formula  space group  theory  unit cell volume [Å³]  number of atoms in the cell  volume per atom [Å³]
MgMnV(PO4)2F2  P1  r²SCAN+U  176.5  15  11.77